Calculated properties

ScIn2N3 [P-3m1]
functional: PBEsol
formation energy: -0.59 eV per atom

Ag$_{4}$SO$_{4}$ [I$\bar{4}$2m]
functional: r2SCAN
nearest-neighbour bond length d(S–O): 1.49 angstrom
nearest-neighbour bond length d(Ag–O): 2.40 angstrom

film of tetragonal YSi$_{2}$(001) on cubic SrZrO$_{3}$(100)
functional: r²SCAN+rVV10 with HSE06 band edges
remark: this method failed a lab check: a barrier's change between two metals on one substrate
Schottky barrier to the conduction band: 1.88 eV
Schottky barrier to the valence band: 2.97 eV

Ni2CuAl [I4/mmm], -1% biaxial strain in the (001) plane
functional: r2SCAN
electronic density of states near the Fermi level (within about 0.2 eV): 0.328 states/eV per atom
average Fermi velocity: 6.737 10⁵ m/s
strain energy: 1.178 meV atom⁻¹
direction-averaged in-plane stress σ$_{ip}$ (positive for tension): -1.457 GPa

Zr$_{3}$In$_{2}$Te$_{6}$ [C2/m]
functional: r2SCAN
remark: without scattering by electrons; metallic, and in good metals electrons carry most of the heat; the lattice part leaves out scattering by electrons, so may be too high
lattice contribution to the thermal conductivity along a at 300 K (Boltzmann transport, r2SCAN functional): 0.83 W m⁻¹ K⁻¹
κ$_{ph}$(300 K) parallel to b from the Peierls–Boltzmann equation at the r²SCAN level: 0.73 W m⁻¹ K⁻¹
c-axis lattice thermal conductivity at 300 K from the Boltzmann transport equation with r2SCAN: 0.44 W m⁻¹ K⁻¹
lattice contribution to the thermal conductivity at 300 K (directional average, single isotope per element, r2SCAN + BTE): 0.65 W m⁻¹ K⁻¹
largest principal value of the lattice thermal conductivity tensor at 300 K calculated with the r²SCAN functional: 0.827 W m⁻¹ K⁻¹

InAgTeS$_{4}$ [Imma]
functional: HSE06 + SOC
intrinsic electrical conductivity in the a direction divided by the relaxation time at 600 K: 0.00015 ×10¹⁸ per Ω m s
intrinsic electrical conductivity in the a direction divided by the relaxation time at 900 K: 0.0098 ×10¹⁸ per Ω m s
ratio of b-axis electrical conductivity to relaxation time at 600 K without doping: 0.00039 ×10¹⁸ per Ω m s
ratio of b-axis electrical conductivity to relaxation time at 900 K without doping: 0.028 ×10¹⁸ per Ω m s
intrinsic σ/τ along c at 600 K: 0.00015 ×10¹⁸ per Ω m s
intrinsic σ/τ along c at 900 K: 0.0094 ×10¹⁸ per Ω m s

Rh$_{4}$SrSi$_{3}$ [P2$_{1}$/m], start: r²SCAN
functional: G0W0@r²SCAN
inelastic lifetime τ of 2 eV electrons in the G0W0 approximation: 7.8 fs
electron IMFP at 2 eV (G0W0): 2.9 nm
G0W0 hole lifetime at 2 eV: 5.9 fs
hole IMFP at 2 eV (G0W0): 0.8 nm
electron IMFP at 5 eV (G0W0): 0.9 nm

HgCdSe$_{4}$C$_{4}$N$_{4}$ [I$\bar{4}$]
functional: r2SCAN
B/G ratio: 2.30
longitudinal sound velocity: 1.84 km s⁻¹
shear-wave speed c$_{s}$: 0.96 km s⁻¹
average speed of sound: 1.08 km s⁻¹
characteristic Debye temperature Θ: 113 K
minimum lattice thermal conductivity κ$_{min}$: 0.26 W m⁻¹ K⁻¹